formula & space group & theory & result \\
\hline
Sc2Al3BN6 & R3 & SOGGA & cell volume V (hexagonal axes, 36 atoms) 379.9 Å³ \\
Pd$_2$SrSi$_2$ & I4/mmm, tetragonal & r2SCAN & conventional cell volume 185.1 Å³; number of formula units Z 2 \\
PdAg$_2$O$_2$ & Immm, orthorhombic & r2SCAN & conventional cell volume 136.2 Å³; number of atoms in the cell 10 \\
BaNbSiN & P4/nmm & r2SCAN & volume of the conventional unit cell (8 atoms) 186.6 Å³ \\